[r2SCAN+rVV10] GaBa2SbO in P21/m, no. 11: magnitude of C_Q(Sb) = 224 MHz, highest ν_NQR(Sb) = 65.7 MHz, EFG V_zz (O) = 5.30 ×10²¹ V/m², EFG asymmetry parameter η at the O site = 0.22, magnitude of C_Q(O) = 3.28 MHz, highest ν_NQR(O) = 0.976 MHz
[r2SCAN+U] AlMnNaF6 in P-31c, no. 163: magnitude of C_Q(Mn) = 10.2 MHz, highest ν_NQR(Mn) = 3.05 MHz, EFG V_zz (Al) = 0.025 ×10²¹ V/m², EFG asymmetry parameter η at the Al site = 0.00, magnitude of C_Q(Al) = 0.089 MHz, highest ν_NQR(Al) = 0.027 MHz
[r2SCAN meta-GGA] β-silver orthovanadate: magnitude of C_Q(O) = 0.745 MHz, highest ν_NQR(O) = 0.223 MHz
[r2SCAN meta-GGA] Sr2Pd6GeBi in C2/m, no. 12: magnitude of C_Q(Ge) = 58.3 MHz, highest ν_NQR(Ge) = 9.56 MHz, EFG V_zz (Bi) = 22.9 ×10²¹ V/m², EFG asymmetry parameter η at the Bi site = 0.01, magnitude of C_Q(Bi) = 234 MHz, highest ν_NQR(Bi) = 39.0 MHz
[r2SCAN meta-GGA] Ga8Zn2Cu in C2/m, no. 12: magnitude of C_Q(Zn) = 13.0 MHz, highest ν_NQR(Zn) = 3.80 MHz
[r2SCAN meta-GGA] CuNiZr4 in I422, no. 97: magnitude of C_Q(Ni) = 1.16 MHz, highest ν_NQR(Ni) = 0.578 MHz, EFG V_zz (Cu) = -0.19 ×10²¹ V/m², EFG asymmetry parameter η at the Cu site = 0.00, magnitude of C_Q(Cu) = 1.00 MHz, highest ν_NQR(Cu) = 0.501 MHz
[r2SCAN meta-GGA] CaCuGa in Pnma: magnitude of C_Q(Cu) = 15.3 MHz, highest ν_NQR(Cu) = 7.93 MHz, EFG V_zz (Ga) = 3.59 ×10²¹ V/m², EFG asymmetry parameter η at the Ga site = 0.12, magnitude of C_Q(Ga) = 14.8 MHz, highest ν_NQR(Ga) = 7.44 MHz
[r2SCAN+rVV10] C5H6OS in P21/c: magnitude of C_Q(S) = 28.4 MHz, highest ν_NQR(S) = 15.2 MHz
[r2SCAN+rVV10] Cr3PdTe8 in R-3m, no. 166: magnitude of C_Q(Cr) = 1.64 MHz, highest ν_NQR(Cr) = 0.830 MHz
[r2SCAN meta-GGA] strontium aluminate in Ama2, no. 40: magnitude of C_Q(Al) = 2.43 MHz, highest ν_NQR(Al) = 0.695 MHz
[r2SCAN meta-GGA] InCu2Ba in R-3m, no. 166: magnitude of C_Q(Cu) = 32.4 MHz, highest ν_NQR(Cu) = 16.2 MHz, EFG V_zz (In) = 13.0 ×10²¹ V/m², EFG asymmetry parameter η at the In site = 0.00, magnitude of C_Q(In) = 243 MHz, highest ν_NQR(In) = 40.5 MHz
[r2SCAN+rVV10] La2ScTe2S2 in I4/mmm: magnitude of C_Q(Sc) = 32.2 MHz, highest ν_NQR(Sc) = 6.91 MHz, EFG V_zz (Te) = -3.76 ×10²¹ V/m², EFG asymmetry parameter η at the Te site = 0.00, EFG V_zz (S) = -5.21 ×10²¹ V/m², EFG asymmetry parameter η at the S site = 0.13
[r2SCAN meta-GGA] Ti2Co2Sn in R-3m: magnitude of C_Q(Co) = 4.05 MHz, highest ν_NQR(Co) = 0.868 MHz, EFG V_zz (Sn) = -2.95 ×10²¹ V/m², EFG asymmetry parameter η at the Sn site = 0.00
[r2SCAN meta-GGA] Al2Ga2Yb in I4/mmm, no. 139: magnitude of C_Q(Al) = 4.17 MHz, highest ν_NQR(Al) = 1.25 MHz
[r2SCAN meta-GGA] NbVWMo2 in P21/m: magnitude of C_Q(V) = 0.376 MHz, highest ν_NQR(V) = 0.080 MHz, EFG V_zz (W) = 3.94 ×10²¹ V/m², EFG asymmetry parameter η at the W site = 0.59
[r2SCAN meta-GGA] Ga2Pt3Pd2 in C2/m, no. 12: magnitude of C_Q(Ga) = 20.4 MHz, highest ν_NQR(Ga) = 10.6 MHz
[r2SCAN meta-GGA] Al4Au2LaGe in P4/nmm, no. 129: magnitude of C_Q(Al) = 6.59 MHz, highest ν_NQR(Al) = 1.89 MHz, EFG V_zz (Ge) = -1.03 ×10²¹ V/m², EFG asymmetry parameter η at the Ge site = 0.00, magnitude of C_Q(Ge) = 4.88 MHz, highest ν_NQR(Ge) = 0.814 MHz
[r2SCAN meta-GGA] In2Ca in Imma, no. 74: magnitude of C_Q(In) = 63.3 MHz, highest ν_NQR(In) = 10.3 MHz
[r2SCAN meta-GGA] ZnNa2F5 in Immm, no. 71: magnitude of C_Q(Zn) = 3.97 MHz, highest ν_NQR(Zn) = 1.16 MHz
[r2SCAN+U] TiCuBi2O6 in P21/c, no. 14: magnitude of C_Q(Cu) = 96.0 MHz, highest ν_NQR(Cu) = 48.1 MHz, EFG V_zz (Ti) = -2.64 ×10²¹ V/m², EFG asymmetry parameter η at the Ti site = 0.34, magnitude of C_Q(Ti) = 15.8 MHz, highest ν_NQR(Ti) = 3.34 MHz
[r2SCAN+rVV10] Fr3H2Cl in P-3m1, no. 164: magnitude of C_Q(Cl) = 0.940 MHz, highest ν_NQR(Cl) = 0.470 MHz
[r2SCAN+rVV10] K2CeI4Cl2 in C2/m: magnitude of C_Q(Cl) = 3.62 MHz, highest ν_NQR(Cl) = 1.82 MHz
[r2SCAN+U] NiCuNaF6 in P-31c, no. 163: magnitude of C_Q(Cu) = 0.873 MHz, highest ν_NQR(Cu) = 0.436 MHz, EFG V_zz (Ni) = 0.41 ×10²¹ V/m², EFG asymmetry parameter η at the Ni site = 0.00, magnitude of C_Q(Ni) = 1.59 MHz, highest ν_NQR(Ni) = 0.795 MHz
[r2SCAN+U] Fe2LaBaO6 in Fm-3m, no. 225: magnitude of C_Q(La) = 0.644 MHz, highest ν_NQR(La) = 0.138 MHz, EFG V_zz (O) = 9.51 ×10²¹ V/m², EFG asymmetry parameter η at the O site = 0.52, magnitude of C_Q(O) = 5.88 MHz, highest ν_NQR(O) = 1.68 MHz
[r2SCAN meta-GGA] NaRuC2O6 in R-3, no. 148: magnitude of C_Q(Ru) = 219 MHz, highest ν_NQR(Ru) = 65.6 MHz, EFG V_zz (C) = 2.84 ×10²¹ V/m², EFG asymmetry parameter η at the C site = 0.01, EFG V_zz (O) = 12.5 ×10²¹ V/m², EFG asymmetry parameter η at the O site = 0.88
[r2SCAN meta-GGA] TaTi3N in C2/m, no. 12: magnitude of C_Q(N) = 0.144 MHz, highest ν_NQR(N) = 0.137 MHz
[r2SCAN meta-GGA] NaGdO2 in I41/amd: magnitude of C_Q(Gd) = 151 MHz, highest ν_NQR(Gd) = 75.4 MHz, EFG V_zz (O) = -0.74 ×10²¹ V/m², EFG asymmetry parameter η at the O site = 0.78, magnitude of C_Q(O) = 0.457 MHz, highest ν_NQR(O) = 0.125 MHz
[r2SCAN meta-GGA] VNbS2 in Pnma, no. 62: magnitude of C_Q(V) = 4.87 MHz, highest ν_NQR(V) = 1.01 MHz
[r2SCAN meta-GGA] Ga3In2Pd in P63/mmc, no. 194: magnitude of C_Q(In) = 25.5 MHz, highest ν_NQR(In) = 4.25 MHz, EFG V_zz (Ga) = 2.47 ×10²¹ V/m², EFG asymmetry parameter η at the Ga site = 0.21, magnitude of C_Q(Ga) = 10.2 MHz, highest ν_NQR(Ga) = 5.14 MHz
[r2SCAN+rVV10] TlAs4O6I in P6/mmm, no. 191: magnitude of C_Q(I) = 63.2 MHz, highest ν_NQR(I) = 18.9 MHz
[r2SCAN meta-GGA] copper gallium diselenide in P3m1, no. 156: magnitude of C_Q(Ga) = 28.6 MHz, highest ν_NQR(Ga) = 14.3 MHz
[r2SCAN+rVV10] C32H36Al2Cl2CrN2S2 in P-1, no. 2: magnitude of C_Q(Cl) = 16.2 MHz, highest ν_NQR(Cl) = 8.16 MHz